| Compound | Space group | System | Method | Remark | Result |
|---|---|---|---|---|---|
| Sc4PSe3 | Pm-3m | -1% biaxial strain in the (111) plane | TM | doubtful | D(E) averaged from about 0.2 eV below to about 0.2 eV above EF 0.461 states/eV per atom |
| Fe2OBr2 | Fddd | - | HSE | - | largest unsigned sphere-projected magnetic moment among iron sites 3.39 μ_B |
| Y0.35Sc0.65VO4 | I41/a | random alloy | r²SCAN | - | mean nearest-neighbor Y–O bond distance 2.34 Å; mean nearest-neighbor Sc–O bond distance 2.25 Å |
| calcium lanthanum zirconium oxide (CaLa2ZrO6) | R3 | - | r²SCAN | - | square root of the per-axis mean-square displacement (MSD) of Ca at 0 K 0.044 Å; square root of the per-axis mean-square displacement (MSD) of La at 0 K 0.035 Å; square root of the per-axis mean-square displacement (MSD) of Zr at 0 K 0.033 Å; square root of the per-axis mean-square displacement (MSD) of O at 0 K 0.060 Å |
| Zr-Bi compound Zr4Bi3 | I-43d | - | r²SCAN | - | electric field gradient (EFG) Vzz at zirconium nuclei 3.63 ×10²¹ V/m²; quadrupole asymmetry parameter for zirconium 0.00; magnitude of CQ(Zr) 15.5 MHz; highest Zr NQR frequency 4.64 MHz; electric field gradient (EFG) Vzz at bismuth nuclei 8.31 ×10²¹ V/m²; quadrupole asymmetry parameter for bismuth 0.00 |
| Na2CdSiSeS3 | Cm | - | PET-OMAD-S (machine-learned potential) | - | speed of sound (shear waves, polycrystal) 2.086 km/s; θD from the mean sound velocity 251.2 K |
| CuAuTe2Se2 | P2/c | - | r²SCAN | - | V/N 24.9 Å³/atom |
| gold aluminum telluride (AuAlTe2) | Ibam | - | HSE06 with spin–orbit coupling | - | undoped Seebeck coefficient at 900 K -161 μV K⁻¹ |
| Sc-Zn compound ScZn2 | P6_3/mmc | - | r²SCAN | - | average Sc vibrational frequency ωav 167 cm^-1; average Zn vibrational frequency ωav 144 cm^-1 |
| (11-23) Hg2TeS surface | R3m | - | r2SCAN+rVV10 | - | surface energy γ 0.29 J/m² |
| C6H11Cl3O2 | P21/c | at 4 GPa | HSE06+D3 | - | unit-cell edge length a 11.90 Å; unit-cell parameter b 4.683 Å; lattice parameter c 15.43 Å; density 1.963 g cm⁻³; avg. NN distance rNN 1.164 Å; smallest first-neighbour distance of oxygen 0.983 Å |
| Ce4O4S3 | Pbam | at 600 K | r²SCAN | - | lattice thermal conductivity along the a axis within a single 100 nm grain 0.90 W m-1 K-1; lattice thermal conductivity along the b axis within a single 100 nm grain 0.72 W m-1 K-1; c-axis κph within one 100 nm crystallite 1.3 W m-1 K-1 |